DFT results

| compound | symmetry | functional | remark | theoretical band gap [eV] |
|---|---|---|---|---|
| Nd2PdO4 | Cmce | HSE06 | 4f levels left out | 1.53 |
| Sc2BiSb | P63/mmc | HSE06 | - | 0.00 |